Simulation summary

According to rSCAN, ZrNiP [P-6m2] has a unit cell volume (3 atoms) of 44.00 Å³.
According to r²SCAN, Ca2Pd6Be [Fm-3m] has a unit cell volume (Z = 4) of 590.4 Å³.